Simulation summary

AgSbO3 (C2/m) by DFT (r2SCAN) → isochoric heat capacity (50 K) 25.0 J/(mol K), isochoric heat capacity (100 K) 47.0 J/(mol K), isochoric heat capacity (200 K) 78.0 J/(mol K), isochoric heat capacity (298 K) 96.5 J/(mol K), isochoric heat capacity (600 K) 116.0 J/(mol K), isochoric heat capacity (1000 K) 121.5 J/(mol K)
MgScNO (#123) by PET-OMAD-S (machine-learned potential) → lowest optical phonon at the zone centre (negative if imaginary) 249.5 cm⁻¹, mean linear thermal expansion coefficient at 300 K 8.846 10⁻⁶/K, thermal expansion coefficient across the c axis at 300 K 10.25 10⁻⁶/K, thermal expansion coefficient along the c axis at 300 K 6.042 10⁻⁶/K, mean Grüneisen parameter at 300 K 1.595, heat capacity at constant pressure at 300 K 77.16 J/(mol K)
LaCoGe (P4/nmm) by DFT (r2SCAN) → vibrational entropy (50 K) 11.4 J/(mol K), vibrational entropy (100 K) 38.4 J/(mol K), vibrational entropy (200 K) 81.0 J/(mol K), vibrational entropy (298 K) 108.9 J/(mol K), vibrational entropy (600 K) 159.9 J/(mol K), vibrational entropy (1000 K) 198.0 J/(mol K)
SrMn2O3 (#71) by harmonic phonons (r2SCAN+U, with PBEsol+U's Born charges) → ratio of the lowest phonon gap's upper edge to its lower (1 if there is no gap) by r2SCAN+U 1.06, zero-point energy by r2SCAN+U 48.7 meV per atom, vibrational entropy at 298 K by r2SCAN+U 149.4 J/(mol K), harmonic heat capacity at 298 K by r2SCAN+U 128.4 J/(mol K)
KNaTe (#62) by r2SCAN+rVV10 → isochoric heat capacity (50 K) 36.9 J/(mol K), isochoric heat capacity (100 K) 60.0 J/(mol K), isochoric heat capacity (200 K) 70.5 J/(mol K), isochoric heat capacity (298 K) 72.9 J/(mol K), isochoric heat capacity (600 K) 74.4 J/(mol K), isochoric heat capacity (1000 K) 74.7 J/(mol K)
BiNi2Te3 (#166) by r2SCAN+rVV10 → energy above hull 49 meV/atom, cohesive energy 3.49 eV/atom, states at Fermi level 0.46 per eV per atom, unenhanced Sommerfeld coefficient 6.48 mJ/(mol K²), density 8.21 g/cm³, formation energy with spin-orbit coupling -0.184 eV/atom
NbRuCu4 (F-43m) by DFT (r2SCAN) → energy above hull 74 meV/atom, cohesive energy 4.75 eV/atom, states at Fermi level 0.57 per eV per atom, unenhanced Sommerfeld coefficient 8.04 mJ/(mol K²), density 9.83 g/cm³
Zr6NiSn2 (#189) by PBEsol+DMFT → electronic heat capacity coefficient γ 20.556 mJ/(mol K²)
Ge2ON2 (#36) by DFT (r2SCAN) → vibrational entropy (50 K) 4.0 J/(mol K), vibrational entropy (100 K) 18.0 J/(mol K), vibrational entropy (200 K) 51.0 J/(mol K), vibrational entropy (298 K) 80.5 J/(mol K), vibrational entropy (600 K) 148.5 J/(mol K), vibrational entropy (1000 K) 207.5 J/(mol K)
Co5In2Ni (R3m), -2% biaxial strain in the (10-10) plane by PBEsol+DMFT → electronic heat capacity coefficient γ 147.76 mJ/(mol K²)
Pd4PtAg3 (#12) by DFT (r2SCAN) → energy above hull 31 meV/atom, cohesive energy 3.88 eV/atom, states at Fermi level 1.01 per eV per atom, unenhanced Sommerfeld coefficient 18.96 mJ/(mol K²), density 12.45 g/cm³, formation energy with spin-orbit coupling -0.038 eV/atom
SrZnVF6 (#149) by r2SCAN+U → vibrational entropy (50 K) 21.6 J/(mol K), vibrational entropy (100 K) 70.2 J/(mol K), vibrational entropy (200 K) 164.7 J/(mol K), vibrational entropy (298 K) 237.6 J/(mol K), vibrational entropy (600 K) 383.4 J/(mol K), vibrational entropy (1000 K) 495.9 J/(mol K)
BaAu11Sn (#12) by DFT (r2SCAN) → energy above hull 33 meV/atom, cohesive energy 3.52 eV/atom, states at Fermi level 0.25 per eV per atom, unenhanced Sommerfeld coefficient 7.7 mJ/(mol K²), density 15.27 g/cm³, formation energy with spin-orbit coupling -0.211 eV/atom
PdAg4Au3 (C2/m) by DFT (r2SCAN) → energy above hull 24 meV/atom, cohesive energy 3.31 eV/atom, states at Fermi level 0.29 per eV per atom, unenhanced Sommerfeld coefficient 5.44 mJ/(mol K²), density 13.75 g/cm³, formation energy with spin-orbit coupling -0.077 eV/atom
GdOCl (#129) by DFT (r2SCAN) → isochoric heat capacity (50 K) 17.1 J/(mol K), isochoric heat capacity (100 K) 37.5 J/(mol K), isochoric heat capacity (200 K) 57.3 J/(mol K), isochoric heat capacity (298 K) 65.1 J/(mol K), isochoric heat capacity (600 K) 72.0 J/(mol K), isochoric heat capacity (1000 K) 73.8 J/(mol K)
RaSr3Pd2O4F4 (P4mm) by DFT (r2SCAN) → energy above hull 73 meV/atom, cohesive energy 4.93 eV/atom, states at Fermi level 0.23 per eV per atom, unenhanced Sommerfeld coefficient 7.4 mJ/(mol K²), density 6.31 g/cm³, formation energy with spin-orbit coupling -2.792 eV/atom
NiCuAs2 (P-3m1) by DFT (r2SCAN) → energy above hull 56 meV/atom, cohesive energy 3.73 eV/atom, states at Fermi level 0.34 per eV per atom, unenhanced Sommerfeld coefficient 3.20 mJ/(mol K²), density 7.51 g/cm³
Nb2PtAl3 (#65) by PBEsol+DMFT → electronic heat capacity coefficient γ 4.590 mJ/(mol K²)
Ti3Pt2NiGa3 (#189) by PBEsol+DMFT (remark: doubtful: the k-mesh, or the interpolation on it, may be too coarse) → electronic heat capacity coefficient γ 17.847 mJ/(mol K²)
Zn3W2O9 (#11) by a learned potential, harmonic, on a structure that the potential relaxed and DFT didn't → ratio of the lowest phonon gap's upper edge to its lower (1 if there is no gap) by a learned potential 1.18, zero-point energy by a learned potential 66.8 meV per atom, vibrational entropy at 298 K by a learned potential 336 J/(mol K)
WNiPt6 (I4/mmm) by DFT (r2SCAN) → energy above hull 38 meV/atom, cohesive energy 6.02 eV/atom, states at Fermi level 0.67 per eV per atom, unenhanced Sommerfeld coefficient 12.56 mJ/(mol K²), density 19.87 g/cm³, formation energy with spin-orbit coupling -0.172 eV/atom
Tb2Co(SO4)2(TeO3)2 (#2) by r2SCAN+U → vibrational entropy (50 K) 38 J/(mol K), vibrational entropy (100 K) 124 J/(mol K), vibrational entropy (200 K) 290 J/(mol K), vibrational entropy (298 K) 424 J/(mol K), vibrational entropy (600 K) 718 J/(mol K), vibrational entropy (1000 K) 966 J/(mol K)
ScPtRh2 (P4/mmm), at 10 GPa by PBEsol+DMFT → electronic heat capacity coefficient γ 7.712 mJ/(mol K²)
Ti6CoNi (#139) by DFT (r2SCAN) → energy above hull 42 meV/atom, cohesive energy 4.85 eV/atom, states at Fermi level 0.85 per eV per atom, unenhanced Sommerfeld coefficient 16.08 mJ/(mol K²), density 5.53 g/cm³
ZrFeCo4 (#216) by DFT (r2SCAN) → energy above hull 65 meV/atom, cohesive energy 5.03 eV/atom, states at Fermi level 0.62 per eV per atom, unenhanced Sommerfeld coefficient 8.76 mJ/(mol K²), density 8.32 g/cm³
Ru2Br3Cl3 (Pm) by r2SCAN+rVV10 → energy above hull 7 meV/atom, cohesive energy 3.33 eV/atom, states at Fermi level 0.61 per eV per atom, unenhanced Sommerfeld coefficient 11.52 mJ/(mol K²), density 4.69 g/cm³
Y2MoRu5B2 (#127) by DFT (r2SCAN) → energy above hull 0.0 meV/atom, cohesive energy 6.21 eV/atom, states at Fermi level 0.52 per eV per atom, unenhanced Sommerfeld coefficient 12.2 mJ/(mol K²), density 9.37 g/cm³
Ca2Ni3CuSn4 (#115) by DFT (r2SCAN) → energy above hull 31 meV/atom, cohesive energy 3.88 eV/atom, states at Fermi level 0.48 per eV per atom, unenhanced Sommerfeld coefficient 11.3 mJ/(mol K²), density 6.62 g/cm³, formation energy with spin-orbit coupling -0.376 eV/atom
Ti4InC2Se (P-6m2) by DFT (r2SCAN) → energy above hull 9 meV/atom, cohesive energy 5.86 eV/atom, states at Fermi level 0.26 per eV per atom, unenhanced Sommerfeld coefficient 4.88 mJ/(mol K²), density 5.96 g/cm³
NaLi2LaP2 (#164) by DFT (r2SCAN) → isochoric heat capacity (50 K) 26.4 J/(mol K), isochoric heat capacity (100 K) 71.4 J/(mol K), isochoric heat capacity (200 K) 117.6 J/(mol K), isochoric heat capacity (298 K) 133.2 J/(mol K), isochoric heat capacity (600 K) 145.2 J/(mol K), isochoric heat capacity (1000 K) 148.2 J/(mol K)
ThGaAl (#187) by DFT (r2SCAN) → energy above hull 0.0 meV/atom, cohesive energy 4.77 eV/atom, states at Fermi level 0.18 per eV per atom, unenhanced Sommerfeld coefficient 1.29 mJ/(mol K²), density 8.01 g/cm³, formation energy with spin-orbit coupling -0.657 eV/atom
Ru4SnN2O (P-6m2) by PBEsol+DMFT → electronic heat capacity coefficient γ 19.160 mJ/(mol K²)